Crystal  Space group  Functional  Remark  Result
CaCd2P2  P-3m1  r²SCAN  -  unit cell volume 112.1 Å³; number of formula units Z 1
monoclinic AuGe$_5$Te$_4$  Cm  r2SCAN+rVV10  -  conventional cell volume 499.0 Å³; number of atoms in the cell 20; volume per atom 24.95 Å³
triclinic ordered Hf$_{0.75}$Ti$_{0.25}$Se$_2$  P1  MS0  -  unit-cell volume 273.2 Å³; number of atoms in the cell 12
rhombohedral ScLuN$_2$  R3m  r²SCAN  -  volume of the unit cell (hexagonal axes, Z = 12) 591.7 Å³
BiSc(BO3)2  R-3  r²SCAN  -  conventional cell volume (hexagonal axes) 342.3 Å³; number of formula units Z 3; volume per atom 11.41 Å³
trigonal Sn$_2$TiS$_4$Se$_2$  P$\bar{3}$m1  vdW-DF3-opt1  -  unit-cell volume 201.7 Å³; number of atoms in the cell 9
monoclinic AuPtTe$_4$  C2/m  r2SCAN+rVV10  -  cell volume V (12 atoms) 306.0 Å³; volume per atom 25.50 Å³
trigonal FeSb$_2$O$_6$  P$\bar{3}$1m  r²SCAN  -  volume of the conventional unit cell 105.4 Å³; number of atoms in the cell 9
trigonal Hg$_3$Mn$_5$S$_8$  P3m1  PBEsol  not the ground state  unit cell volume (16 atoms) 363.2 Å³
brezinaite (Cr$_3$S$_4$)  -  r²SCAN  -  volume of the conventional unit cell 234.1 Å³; number of formula units Z 2
orthorhombic AuNiHf  Cmcm  r²SCAN  -  unit cell volume 195.4 Å³; number of formula units Z 4; volume per atom 16.28 Å³
orthorhombic NbMgLiO$_4$  Imma  r2SCANh  -  unit-cell volume 313.6 Å³; number of formula units Z 4